formula & space group & functional & remark & result \\
\hline
SnSi₂ & P3m1 & GGA-PBE & - & unit cell volume (6 atoms) 151.8 Å³ \\
NaHgAuSe₂ & Pccm & r2SCAN+rVV10 & - & volume of the unit cell (Z = 2) 254.4 Å³ \\
Al₂SeS & Cm & rev-vdW-DF2 & - & volume of the unit cell 190.1 Å³; number of formula units Z 2 \\
Ni₃Fe₃Sn₂ & P-6m2 & MACE-MPA-0 (machine-learned potential) & - & cell volume 109.0 Å³; number of formula units Z 1 \\
C17H15NO4 & P1 & r2SCAN+D3(BJ) & - & volume of the conventional unit cell 342.5 Å³; number of atoms in the cell 37 \\
DyNbO4 & C2/c & MACE-MPA-0 (machine-learned potential) & - & volume of the conventional unit cell (24 atoms) 306.7 Å³; volume per atom 12.78 Å³ \\
LaCu3Zn2 & Cmcm & r2SCAN meta-GGA & - & unit cell volume 403.9 Å³; number of atoms in the cell 24 \\
PtAg₂In & I-4m2 & SevenNet-0 (machine-learned potential) & doubtful: it relaxed to a cell whose proportions differ from the given one's by over 8% & conventional cell volume 143.2 Å³; number of formula units Z 2; volume per atom 17.89 Å³ \\
PtO2 & Pa-3 & r2SCAN meta-GGA & - & unit cell volume 119.0 Å³; number of formula units Z 4 \\
TiNb2Mo5 & I4/mmm & GGA-PBEsol & - & volume of the unit cell (Z = 2) 252.3 Å³ \\
rhombohedral Bi₂Te₃ & R-3m & rev-vdW-DF2 & - & volume of the unit cell (hexagonal axes, 15 atoms) 523.4 Å³; volume per atom 34.89 Å³ \\
Mg5Cd3S8 & P-4 & PET-MAD-S 1.6 (machine-learned potential) & - & unit-cell volume 377.9 Å³; number of formula units Z 1; volume per atom 23.62 Å³ \\
rock-salt YbSe & Fm-3m & B3LYP & - & unit cell volume (8 atoms) 221.0 Å³; volume per atom 27.62 Å³ \\
La₂Mg₄RhPt & Amm2 & r2SCAN meta-GGA & - & volume of the conventional unit cell 371.7 Å³; number of formula units Z 2; volume per atom 23.23 Å³ \\
Na₂BeGeSe₄ & I-4 & GGA-PBEsol & - & conventional cell volume 379.5 Å³; number of atoms in the cell 16; volume per atom 23.72 Å³ \\
Ti3Rh6SnGe2 & Immm & GGA-PBEsol & - & unit-cell volume 344.0 Å³; number of atoms in the cell 24 \\
CsRuV2O8 & C2/m & r2SCAN meta-GGA & - & volume of the unit cell 420.2 Å³; number of atoms in the cell 24; volume per atom 17.51 Å³ \\
Pb₅Se₅S & C2/m & r2SCAN meta-GGA & - & unit-cell volume (22 atoms) 649.8 Å³; volume per atom 29.54 Å³ \\
Ge2CO2 & I-4m2 & DFT-LDA & - & unit cell volume 113.7 Å³; number of formula units Z 2 \\
Ag₂Cu₃Al₂ & C2/m & HSE06 hybrid DFT & - & conventional cell volume (14 atoms) 200.3 Å³ \\
W₂TiCuAl₈ & P312 & GGA-PBEsol & - & volume of the conventional unit cell (12 atoms) 180.0 Å³ \\
MgCdSSe & P3m1 & GGA-PBEsol & - & volume of the conventional unit cell (12 atoms) 304.6 Å³ \\
KBaBiHgO₆ & I-4m2 & r2SCAN meta-GGA & - & volume of the unit cell (Z = 2) 308.6 Å³ \\
Pd₆CuAu & P2/m & GGA-PBEsol & - & conventional cell volume (8 atoms) 116.1 Å³ \\